DFT results

According to vdW-DF3-opt2, Ga9As7S2Cl2 (Imm2, orthorhombic) has a density of 4.47 g/cm³ and a signed distance to the hull of all other phases (positive above) of 17 meV/atom. According to r2SCAN+U, LiFeF4 (P3121, trigonal) (remark: the magnetic order is undecided) has a maximum local moment m_max of 3.89 Bohr magnetons, a μ_0M of 0.66 T and a lowest energy among non-FM spin configurations, referenced to FM of 0.0 meV per magnetic atom.